IrTlRb2O4 (I-4m2, #119); DFT-HSE06; calculated band gap: 1.26 eV
C10H10O4Te2 (P-1), at 1.5 GPa; SG4; calculated band gap: 2.23 eV